First-principles data

HgZnSTe in R3m; PET-OMat-S (machine-learned potential); unit cell volume (hexagonal axes, 12 atoms): 338.1 Å³; volume per atom: 28.18 Å³
Li2GeMoSe6 in R-3; PET-MAD-S 1.6 (machine-learned potential); volume of the conventional unit cell (hexagonal axes): 606.7 Å³; number of atoms in the cell: 30
CsMgSb in P-6m2; r2SCAN+rVV10; unit cell volume: 120.9 Å³; number of atoms in the cell: 3; volume per atom: 40.30 Å³
SrTi11O20 in P-1; r2SCAN+U; cell volume V: 714.9 Å³; number of formula units Z: 2
Hf₄ZrSnN₈ in Amm2; DFT-r2SCAN; unit cell volume: 336.3 Å³; number of formula units Z: 2; volume per atom: 12.01 Å³
Mn₂SiSe₄ in I4̄2m; DFT-r2SCAN (remark: doubtful: it relaxed to a cell whose proportions differ from the given one's by over 8%); cell volume V: 363.0 Å³; number of atoms in the cell: 14; volume per atom: 25.93 Å³
zincblende TiN; MEAM (force field); volume of the conventional unit cell: 72.11 Å³; number of atoms in the cell: 8; volume per atom: 9.014 Å³
Ca₄ZnAl₂Si₃Te₂ in R3m; DFT-HSE06; volume of the conventional unit cell (hexagonal axes): 890.6 Å³; number of atoms in the cell: 36; volume per atom: 24.74 Å³
Hf₃Ru₂CoAs₃ in Amm2; DFT-PBE; unit cell volume: 285.9 Å³; number of atoms in the cell: 18
ZrNbN₂ in Pmm2; PET-OMAD-S (machine-learned potential); conventional cell volume: 45.26 Å³; number of atoms in the cell: 4
SrMn₂As₂ in P3̄m1; optB88-vdW; cell volume V (5 atoms): 111.2 Å³
Mg₅S₂Te₃ in I4̄m2; vdW-DF-C09; unit cell volume: 580.8 Å³; number of formula units Z: 2
Sr₂NbO₄ in I4/mmm; DFT-r2SCAN; volume of the conventional unit cell: 204.1 Å³; number of formula units Z: 2
InGa₇Se₇S in P3m1; PET-OMat-S+D3(BJ) (machine-learned potential); cell volume (16 atoms): 395.5 Å³; volume per atom: 24.72 Å³
Sr₂CdSb₂ in Cmc2₁; MACE-MPA-0 (machine-learned potential); conventional cell volume: 676.8 Å³; number of formula units Z: 4; volume per atom: 33.84 Å³
Y₂NiP in Amm2; DFT-r2SCAN; volume of the conventional unit cell: 162.5 Å³; number of atoms in the cell: 8; volume per atom: 20.31 Å³
YPt2Al in P63/mmc; DFT-r2SCAN; cell volume V: 149.0 Å³; number of atoms in the cell: 8
SnF₃ in R3̄; DFT-r2SCAN; conventional cell volume (hexagonal axes, 24 atoms): 407.5 Å³
Be₂Zn₂S₃Se in P3m1; DFT-PBEsol; cell volume V: 139.3 Å³; number of atoms in the cell: 8
GaPb₃ in P6₃/mmc; DFT-PBE; unit cell volume (8 atoms): 234.5 Å³
SrAl₂Te₄ in P4/nbm; DFT-HSE06; unit cell volume: 468.1 Å³; number of atoms in the cell: 14; volume per atom: 33.44 Å³
NiRhSn₄ in P4/mmm; DFT-r2SCAN; unit cell volume (Z = 1): 123.7 Å³
ScBr₂I in P6₃/mmc; PET-OMat-S (machine-learned potential); cell volume V (Z = 2): 268.9 Å³
SrSb₄ in P2₁/c; DFT-PBEsol; cell volume: 383.5 Å³; number of formula units Z: 2
RhAl3 in P4/nmm; DFT-PBEsol; unit cell volume: 119.5 Å³; number of formula units Z: 2; volume per atom: 14.94 Å³
CO₂ in Pa3̄; rev-vdW-DF2; volume of the unit cell: 176.3 Å³; number of atoms in the cell: 12
Ta2TiSi3C6 in P3m1; r2SCAN+SOC; unit-cell volume: 144.6 Å³; number of atoms in the cell: 12; volume per atom: 12.05 Å³
Li₂B₄O₇ in I4₁cd; revPBE; cell volume V (Z = 8): 1043 Å³; volume per atom: 10.03 Å³
Ag₃Cd₃Ga₁₁Te₂₀ in R3; r2SCAN+rVV10; unit cell volume (hexagonal axes): 3380 Å³; number of formula units Z: 3; volume per atom: 30.45 Å³
Mn₃Fe₃W₂O₁₂ in P1; r2SCAN+U; volume of the conventional unit cell: 226.6 Å³; number of formula units Z: 1
Ta4Ir in I4/m; DFT-r2SCAN; unit cell volume: 171.0 Å³; number of atoms in the cell: 10; volume per atom: 17.10 Å³
In₂Al₂SeS₃ in Cm; DFT-PBEsol; unit-cell volume (16 atoms): 413.9 Å³